compound; space group; theory; Drude plasma frequency [eV]; Fermi-surface rms average of v_F [×10⁵ m/s]; product of resistivity and mean free path [×10⁻¹⁶ Ω m²]; minimum unscreened plasma frequency [eV]; plasma frequency along the direction where it is highest [eV]; ρλ product along the best axis [×10⁻¹⁶ Ω m²]
BaPdPtAs2; I4/mmm; DFT (r2SCAN); 3.87; 5.66; 20.4; 1.91; 4.54; 15.2
TiMnRu2; P4/mmm, No. 123; DFT (r2SCAN); 3.01; 2.75; 18.5; 2.95; 3.12; 17.3
Zr9O2N4; P-3c1, No. 165; DFT (r2SCAN); 2.67; 3.33; 23.9; 2.47; 3.02; 18.7
Rb5Pu3O12; P-62m; r²SCAN+U; 1.38; 5.47; 140; 0.01; 2.40; 46.7